Computed values

[r²SCAN+rVV10] Ce2TeSe3 in Pma2: magnetic moment = 0.3 μB/atom
[r²SCAN] Ca2TaTe4 in P-1: formation energy from the elements = -1.2 eV/atom
[r²SCAN] MgRu4Si3 in P4/mmm: D_calc = 8.38 g/cm3, formation energy with respect to competing phases = -2 meV/atom, cohesive energy per atom = 5.69 eV/atom, density of states at the Fermi level = 0.41 per eV per atom
[r²SCAN with HSE06 band edges] film of Fe3Hf on a-HfO2 (remark: a learned potential made the glass; doubtful): hole injection barrier = 4.177 eV